Simulation summary

crystal & space group & functional & formation energy relative to the convex hull [meV/atom] & energy of cohesion [eV per atom] & electronic density of states at the Fermi level N(E$_{F}$) [per eV per atom] & γ$_{bare}$ [mJ/(mol K²)] & density ρ [g/cm3] \\
\hline
RhRuNi & Imm2, no. 44 & r2SCAN meta-GGA & 64 & 5.41 & 0.99 & 7.02 & 11.53 \\